formula & symmetry & theory & remark & net magnetic moment [μB/formula unit] \\
\hline
pyrite-type RuO2 & - & r2SCANh & in its own antiferromagnetic order & 0.00 \\
Ba2YF7 & C2/c & r2SCAN & - & 0.00 \\
MgHgSn & F-43m & r2SCAN+rVV10 & - & 0.00 \\
Pt4NiAg & P4/mmm & BEEF-vdW & - & 1.57 \\
ZnW2O6 & Pmn2_1 & r2SCAN+U & - & 0.00 \\
ZrTaTi2V2Ru2 & P-4m2 & r2SCAN & - & 0.00 \\
Sr2Cu2O5 & Ima2 & PBEsol & - & 0.00 \\
CsOs(PO4)2 & P-3 & r2SCAN & - & 0.00 \\
Fe4Co5 & I4/mmm & r2SCAN+rVV10 & - & 20.64 \\
Ti2SeS3 & Cm & r2SCAN+rVV10 & - & 0.00 \\
VMoCo3Ni & C2 & revPBE & another spin order may be lower & 2.29 \\
HfTi2Al & Cmcm & r2SCAN & - & 0.00 \\
Co3MnN4 & I-42m & r2SCAN & - & 0.31 \\
RhCo2Sn & P4/mmm & optB88-vdW & another spin order may be lower & 2.89 \\
ErBiO3 & Pnma & r2SCAN & 4f moments left out & 0.00 \\
IrO2 & P4_2/mnm & r2SCAN+D4 & - & 0.00 \\